Computed values

compound	space group	functional	result
Ge2O8TiZr	I-4	hybrid DFT (HSE06)	volume of the conventional unit cell (24 atoms) 237.0 Å³
ZnHgSeTe	R3m	DFT (LDA)	volume of the unit cell (hexagonal axes) 334.8 Å³; number of formula units Z 3
lanthanum indium oxide	P6_3/mmc	DFT (r2SCAN)	volume of the conventional unit cell (Z = 2) 157.1 Å³; volume per atom 15.71 Å³
Pd3AuBi2Sb6	R-3	DFT (r2SCAN)	cell volume V (hexagonal axes, Z = 3) 876.1 Å³
Al4PdSi	R-3m	DFT (PBEsol)	unit cell volume (hexagonal axes) 313.3 Å³; number of atoms in the cell 18
AuBi2Tl	P4/mmm	DFT (PBEsol)	cell volume (4 atoms) 104.3 Å³
AlAs4In3	R3m	HISS	unit cell volume (hexagonal axes) 636.3 Å³; number of formula units Z 3
Cl6MnPb	Pmma	DFT (LDA)	unit cell volume (Z = 2) 378.4 Å³
Rh2TiSn	Fm-3m	DFT (r2SCAN)	unit-cell volume (Z = 4) 251.2 Å³
C16H12Cl4CuN2O5	P-1	r²SCAN+rVV10	unit cell volume (80 atoms) 894.4 Å³
yellow-phase caesium tin iodide	-	vdW-DF-cx	unit-cell volume 855.2 Å³; number of atoms in the cell 20
AlHNaSb	P6_3mc	DFT (r2SCAN)	conventional cell volume (8 atoms) 178.6 Å³
Au2GaInTe4	I-4	DFT (r2SCAN)	volume of the unit cell 537.3 Å³; number of atoms in the cell 16
Cl4MgTl2	C2/m	r²SCAN+SOC	unit-cell volume (14 atoms) 374.4 Å³; volume per atom 26.74 Å³
HfVN2	P-6	PET-MAD-S 1.6 (machine-learned potential)	volume of the conventional unit cell (12 atoms) 122.6 Å³
BeCo2Fe	Fm-3m	DFT (r2SCAN)	volume of the unit cell 160.8 Å³; number of formula units Z 4
Ge2Sn	I-4m2	rVV10	unit cell volume 347.3 Å³; number of atoms in the cell 12
C4VZr4	I4/m	PET-OMat-S (machine-learned potential)	cell volume (18 atoms) 244.6 Å³; volume per atom 13.59 Å³
LaLiTe2	P3m1	DFT (PBE)	unit cell volume (Z = 1) 140.0 Å³
Br4Cl2LaLu	C2	HSE06+D3	unit cell volume 593.7 Å³; number of atoms in the cell 16
BrI2KSn	P2_1/m	r²SCAN+rVV10	unit-cell volume 364.6 Å³; number of atoms in the cell 10
CaCoI10Y5	P1	r²SCAN+U+rVV10	unit cell volume (Z = 1) 620.7 Å³
HfLi8O6	R-3	DFT (PBEsol)	cell volume (hexagonal axes) 400.9 Å³; number of atoms in the cell 45
AsInKLi	R3m	MACE-MPA-0 (machine-learned potential)	cell volume (hexagonal axes) 346.2 Å³; number of atoms in the cell 12
Dy3GaNiS7	P6_3	DFT (PBE)	unit cell volume 488.4 Å³; number of atoms in the cell 24
CdGeNa2S4	Pmn2_1	DFT (r2SCAN)	unit cell volume (Z = 2) 403.1 Å³; volume per atom 25.19 Å³
TiTaMoMn	P4mm	DFT (r2SCAN)	volume of the conventional unit cell (4 atoms) 63.28 Å³; volume per atom 15.82 Å³
Au2CuO4	Cmmm	DFT (r2SCAN)	cell volume V (Z = 2) 199.9 Å³; volume per atom 14.28 Å³
Gd2Pd	Pnma	DFT (r2SCAN)	volume of the unit cell 313.0 Å³; number of atoms in the cell 12; volume per atom 26.08 Å³
W4Ti	I4/m	PET-OMAD-S (machine-learned potential)	unit cell volume 156.2 Å³; number of formula units Z 2
Cs6BiSbS6	R3m	PET-OMAD-S (machine-learned potential)	volume of the unit cell (hexagonal axes, Z = 3) 1521 Å³; volume per atom 36.20 Å³
CoGeNS2	C2/m	r²SCAN+rVV10	unit-cell volume (Z = 4) 280.6 Å³